formula	space group	case	functional	remark	total magnetic moment per atom [Bohr magnetons per atom]
tetragonal Ag2HgGeSe4	I-4, #82	-	r2SCAN+rVV10	-	0.00
MgV3O9	C2/c	-	r2SCAN+U	-	0.08
orthorhombic Ti2TaMn2	Cmcm, #63	-	r²SCAN	-	0.05
MgCoRhGe	F-43m	-	r²SCAN	-	0.00
orthorhombic HoAu	Cmcm, #63	-	r²SCAN	4f moments left out	0.00
URhGeO	P4/nmm	-	r²SCAN	-	0.64
monoclinic Ba3RhAg	P21/m, #11	-	r²SCAN	-	0.00
monoclinic TlMnF4	C2/c, #15	-	r2SCAN+U	-	0.67
L12 TmPt3	-	-	BEEF-vdW	4f moments left out	0.00
C18H5BO2NSClF10	P-1	-	HSE06+D3	-	0.00
CaY2	I4/mmm	-	r²SCAN	-	0.23
orthorhombic Ga2SnGeS6	Fdd2, #43	-	r2SCAN+rVV10	-	0.00
Ba2CrH7	C2/c	-	r²SCAN	-	0.00
tetragonal CuC4N6	P42/mnm, #136	-	HSEsol	-	0.09
YMn2PN	Cmcm	-	PBEsol+SOC	-	0.64
tetragonal UPd2Ge2	I4/mmm, #139	(100) surface, d_slab = 8.2 Å	GGA-PBEsol	not the ground state	0.56
orthorhombic Fe3IrCd	Cmcm, #63	-	r²SCAN	the magnetic order is undecided	1.89
orthorhombic Ca3HgO4	Pmmn, #59	-	r²SCAN	-	0.00
cubic RhPt7	Fm-3m, #225	-	r²SCAN	-	0.41
hexagonal CoPd5	P-62m, #189	-	r²SCAN	-	0.66
Hf2MnIr	Fm-3m	-	r²SCAN	-	0.00
full-Heusler MnRh2Sb	Fm-3m, #225	-	HSE06	-	1.50
tetragonal Gd2CrO6	I-42m, #121	constrained to the Gd2MoO6 lattice	HSE06	-	1.56
Ba2CaCu2HgO6	P4/mmm	-	r²SCAN	-	0.00